Computed values

## SnF₄ in I4/mmm, #139, 300 K
r2SCAN+rVV10 results
median mean free path of heat-carrying phonons: 12 nm
thermal-conductivity-weighted median phonon group velocity: 5.0 km/s
median lifetime of heat-carrying phonons: 2.3 ps

## FeAlTeO₆ in P3̄1c, #163, 600 K
r2SCAN+U results
median mean free path of heat-carrying phonons: 18 nm
thermal-conductivity-weighted median phonon group velocity: 4.0 km/s
median lifetime of heat-carrying phonons: 4.0 ps

## La₂B₄O₉ in P1̄, #2, 300 K
DFT-r2SCAN results
median mean free path of heat-carrying phonons: 63 nm
thermal-conductivity-weighted median phonon group velocity: 3.6 km/s
median lifetime of heat-carrying phonons: 14 ps

## β-Y₂NCl₃ in C2/m, #12, 600 K
DFT-r2SCAN results
median mean free path of heat-carrying phonons: 10 nm
thermal-conductivity-weighted median phonon group velocity: 2.4 km/s
median lifetime of heat-carrying phonons: 4.0 ps

## ordered Ge₀.₅Si₀.₅O₂ in P3₁21, #152, 300 K
DFT-r2SCAN results
median mean free path of heat-carrying phonons: 43 nm
thermal-conductivity-weighted median phonon group velocity: 3.1 km/s
median lifetime of heat-carrying phonons: 13 ps

## BaRuSbO₆ in P312, #149, 300 K
DFT-r2SCAN results
median mean free path of heat-carrying phonons: 22 nm
thermal-conductivity-weighted median phonon group velocity: 2.5 km/s
median lifetime of heat-carrying phonons: 11 ps

## spinel ZnGa2O4 in Fd-3m, at 600 K
DFT-r2SCAN results
median mean free path of heat-carrying phonons: 75 nm
thermal-conductivity-weighted median phonon group velocity: 3.7 km/s
median lifetime of heat-carrying phonons: 18 ps

## MnCr₂Se₃S in Cm, #8, 600 K
DFT-r2SCAN results
median mean free path of heat-carrying phonons: 10 nm
thermal-conductivity-weighted median phonon group velocity: 2.5 km/s
median lifetime of heat-carrying phonons: 4.1 ps

## ZrSn₂O₆ in P3̄1m, #162, 300 K
DFT-r2SCAN results
median mean free path of heat-carrying phonons: 76 nm
thermal-conductivity-weighted median phonon group velocity: 3.5 km/s
median lifetime of heat-carrying phonons: 19 ps

## ordered ZrTe₀.₅S₁.₅ in C2/m, #12, 300 K
r2SCAN+rVV10 results
median mean free path of heat-carrying phonons: 58 nm
thermal-conductivity-weighted median phonon group velocity: 2.6 km/s
median lifetime of heat-carrying phonons: 26 ps

## CaMg₃₀VO₃₂ in P4/mmm, #123, 600 K
r2SCAN+U results
median mean free path of heat-carrying phonons: 73 nm
thermal-conductivity-weighted median phonon group velocity: 6.1 km/s
median lifetime of heat-carrying phonons: 12 ps

## AlB2-type CrB2 in P6/mmm, at 600 K
DFT-r2SCAN results
median mean free path of heat-carrying phonons: 80 nm
thermal-conductivity-weighted median phonon group velocity: 5.8 km/s
median lifetime of heat-carrying phonons: 15 ps